When Al2Ca2Ga2S5Se3 in #1 is calculated with DD-r2SCANH, the computed energy band gap is 2.97 eV. When Co3FeSc2 in #166 is calculated with r2SCAN, the elastic constant C11 is 212 GPa, the elastic constant C12 is 109 GPa, the elastic constant C13 is 90.0 GPa, the elastic constant C33 is 235 GPa, the elastic constant C44 is 40.3 GPa and the elastic constant C14 is 26.8 GPa.